First-principles data

crystal, space group, case, theory, result, expt.
SrBe₂N₂, I4/mcm, -, DFT (LDA), computed lowest direct band-gap energy E_dir 2.125 eV, -
CsGeSbBr₆, P312, -, DFT (LDA), computed lowest direct band-gap energy E_dir 2.584 eV, -
Ag₂ZnSiSSe₃, Cm, +2.4% biaxial strain parallel to (001), GW (G0W0 from r2SCAN), computed lowest direct band-gap energy E_dir 1.810 eV, -
K₂PtS₂, Cmc2₁, pressure: 4 GPa, DFT-HSE06, computed lowest direct band-gap energy E_dir 2.994 eV, -
CsCoC₄O₄, I4̄, -, DD-PBE0, computed lowest direct band-gap energy E_dir 6.806 eV, -
SeO2, Fdd2, -, vdW-DF3-opt2, computed lowest direct band-gap energy E_dir 3.468 eV, -
C₆H₈O₄, P1, -, HSE06+D3, computed lowest direct band-gap energy E_dir 4.942 eV, -
BaCdAsF, P4/nmm, -, DFT-PBEsol, computed lowest direct band-gap energy E_dir 0.898 eV, -
SbGaO₂S, P4mm, -, DFT-HSE06, computed lowest direct band-gap energy E_dir 3.337 eV, -
NaH₃N₃C₃O₃Cl, R3m, -, evGW@r2SCAN, computed lowest direct band-gap energy E_dir 9.620 eV, -
zinc-blende SiGe, F-43m, +1.5% uniaxial strain along [110], PBE0, computed lowest direct band-gap energy E_dir 3.166 eV, -
Pb5SnS5Se, Pm, "+2% uniaxial strain along [100], other dimensions held", DFT-HSE06, computed lowest direct band-gap energy E_dir 1.019 eV, -
InSbSSe₂, P3m1, "isolated sheet, 1 monolayer", HSEsol, computed lowest direct band-gap energy E_dir 1.724 eV; hole effective mass (harmonic mean over directions) 0.376 m0, -
In₄GaP₅ (100) surface, I4̄, thickness t = 9.1 Å, HSE03, computed lowest direct band-gap energy E_dir 1.602 eV, "bulk Ga0.2In0.8P (alloy, F-43m): band gap 1.54 eV (single crystal, 300 K, direct, absorption)"
BeCd₃S₃Se, P3m1, pressure: 1 GPa, DFT-HSE06, computed lowest direct band-gap energy E_dir 1.968 eV, -
RaP₂O₆, P3̄1m, lattice parameters set to RaAs₂O₆ values, DFT (LDA), computed lowest direct band-gap energy E_dir 3.627 eV, -